First-principles data

Within r²SCAN+rVV10, triclinic Eu(H$_2$PO$_4$)$_2$ in P1, No. 1 is found to have a net moment per formula unit of 7.00 μB.
Within r²SCAN, T′-samarium cuprate (remark: 4f moments left out) is found to have a net moment per formula unit of 0.00 μB.
filled skutterudite PrFe$_4$P$_{12}$ was studied in r²SCAN (remark: 4f moments left out), where its net moment per formula unit equals 0.00 μB.
orthorhombic Y$_4$AsTe$_3$ in Cmmm, No. 65 was studied in r²SCAN, where its net moment per formula unit equals 0.00 μB.